Computed values

We ran r2SCAN meta-GGA on Sn2Co2Sc2C (space group C2/m) and found that its bulk modulus is 98 GPa.

When TaHf2N3 (space group P6_3/mmc) is calculated with r2SCAN meta-GGA, the bulk modulus is 305 GPa.

We ran r2SCAN meta-GGA on GaAgGeS4 (space group I-4) and found that its bulk modulus is 40 GPa.

When Y3Se4 (space group C2/m) is calculated with r2SCAN+rVV10, the bulk modulus is 66 GPa.

When C12H8Ag2FeN8 (space group C2/c) is calculated with r2SCAN+rVV10, the bulk modulus is 30 GPa.

When TaScGe (space group P4/nmm) is calculated with r2SCAN+rVV10, the bulk modulus is 130 GPa.

We ran MACE-MPA-0 (machine-learned potential) on Y4VP2Se (space group P2/m) and found that its bulk modulus is 71 GPa.

When Pd3Mg2Y2 (space group C2/m) is calculated with r2SCAN meta-GGA, the bulk modulus is 75 GPa.